DFT results

Within MACE-MPA-0 (machine-learned potential), hexagonal Zr4AlC2Sb in P-6m2 (remark: without LO-TO splitting) is found to have a highest Γ-point phonon frequency of 470 cm-1. A vacant O site in Al0.25Hf0.125O0.625 glass was studied in HSE06 (remark: this method missed its lab check; a learned potential made the glass; only 4 of 12 sites gave a value), where its standard deviation of the site distribution of vertical levels for the 0 to -1 transition, referenced to the valence band top equals 0.05 eV.